Computed values

LaNi3Al9 (space group R32), (01-12) surface, ending in half a plane of Al over Al | r2SCAN | azimuthally averaged tensile surface stress: 1.3 N/m